Crystal & Space group & Functional & Remark & Result \\
\hline
hexagonal Ir$_4$SiGe & P$\bar{6}$m2 & MACE-MPA-0 (machine-learned potential) & - & cell volume V (6 atoms) 85.33 Å³ \\
orthorhombic MgF$_2$ & Pbcn & DFT-PBE & - & conventional cell volume 133.6 Å³; number of formula units Z 4; volume per atom 11.14 Å³ \\
HfZrCO & P3m1 & DFT-PBEsol & - & conventional cell volume (4 atoms) 48.48 Å³ \\
monoclinic CuFeIrO$_6$ & C2/c & r2SCAN+U & - & unit-cell volume 377.6 Å³; number of formula units Z 4 \\
AlB2-type HfB$_2$ & P6/mmm & DFT-PBEsol & - & volume of the conventional unit cell 29.19 Å³; number of atoms in the cell 3 \\
rhombohedral Ti$_3$ON & R3c & DFT-r2SCAN & - & unit cell volume (hexagonal axes, Z = 6) 333.3 Å³ \\
cubic CaTiO$_3$ & Pm$\bar{3}$m & DFT-PBEsol & - & unit cell volume (5 atoms) 56.81 Å³ \\
tetragonal MoIr$_2$Rh$_4$Ga & P4/mmm & PET-MAD-S 1.6 (machine-learned potential) & - & volume of the unit cell (Z = 1) 112.0 Å³; volume per atom 13.99 Å³ \\
hexagonal YLi$_5$ & P6/mmm & DFT-PBEsol & - & cell volume 128.8 Å³; number of formula units Z 1 \\
AuPd4 & I4/mmm & DFT-r2SCAN & - & conventional cell volume (10 atoms) 155.5 Å³; volume per atom 15.55 Å³ \\
tetragonal Ba$_2$LuHfHO$_5$ & P4/mmm & DFT-r2SCAN & - & unit-cell volume 150.3 Å³; number of atoms in the cell 10; volume per atom 15.03 Å³ \\
scheelite ZrGeO$_4$ & - & DFT-r2SCAN & - & conventional cell volume 251.5 Å³; number of formula units Z 4 \\
Li3N & P6/mmm & DFT (LDA) & - & conventional cell volume (4 atoms) 41.17 Å³; volume per atom 10.29 Å³ \\
hexagonal YScZrB$_6$ & P6mm & DFT-r2SCAN & - & cell volume V 97.02 Å³; number of formula units Z 1 \\
monoclinic Ca$_2$AgAuP$_2$ & C2/m & DFT (LDA) & - & unit-cell volume 473.3 Å³; number of formula units Z 4 \\
orthorhombic FeGe$_2$ & Fmmm & DFT-PBEsol & - & cell volume V 329.8 Å³; number of formula units Z 8 \\
CoLi7 & Fm-3m & DFT-PBEsol & not the ground state & unit cell volume 509.0 Å³; number of formula units Z 4; volume per atom 15.91 Å³ \\
hexagonal Ti$_4$GaSn & P$\bar{6}$m2 & vdW-DF3-opt1 & - & unit cell volume 100.6 Å³; number of atoms in the cell 6 \\
hexagonal PtZn$_3$ & P$\bar{6}$m2 & DFT-PBEsol & - & unit-cell volume 57.06 Å³; number of formula units Z 1 \\
rhombohedral Ru$_3$NiSi$_8$ & R$\bar{3}$m & DFT-PBEsol & - & unit cell volume (hexagonal axes) 515.8 Å³; number of atoms in the cell 36 \\
BiSb3Te4I4 & P3m1 & r2SCAN+D3(BJ) & - & unit-cell volume (12 atoms) 443.5 Å³ \\
monoclinic Na$_4$BiAlO$_6$ & C2 & DFT-r2SCAN & - & unit cell volume 276.5 Å³; number of formula units Z 2 \\
In5GaAs2P4 & C2 & DFT-HSE06 & - & unit-cell volume 614.9 Å³; number of atoms in the cell 24; volume per atom 25.62 Å³ \\
Pt5Au & Cmmm & BLYP & - & conventional cell volume (Z = 2) 205.7 Å³; volume per atom 17.14 Å³ \\
orthorhombic ZrGeSi & Cmcm & DFT-r2SCAN & - & unit cell volume (Z = 4) 210.1 Å³ \\
Pb2ZrO5 & P-1 & r2SCAN+rVV10 & - & unit-cell volume (Z = 4) 456.3 Å³ \\
cubic RuBi$_2$ & Fm$\bar{3}$m & DFT-r2SCAN & - & unit-cell volume (Z = 4) 293.4 Å³; volume per atom 24.45 Å³ \\
BaPb(BO3)2 & R-3 & r2SCAN+rVV10 & - & unit cell volume (hexagonal axes) 406.8 Å³; number of formula units Z 3 \\
rhombohedral Na$_2$LiAu$_3$C$_6$ & R32 & DFT-r2SCAN & - & unit cell volume (hexagonal axes, 36 atoms) 696.1 Å³ \\
monoclinic AgGaOS & P2$_1$/c & DFT-HSE06 & - & unit cell volume (16 atoms) 300.0 Å³ \\
tetragonal Sr$_3$Ga$_2$O$_6$ & I4/mmm & SevenNet-0 (machine-learned potential) & - & unit cell volume (Z = 2) 310.3 Å³ \\
cubic Li$_2$RuIn & F$\bar{4}$3m & DFT-PBEsol & - & unit-cell volume 241.7 Å³; number of atoms in the cell 16 \\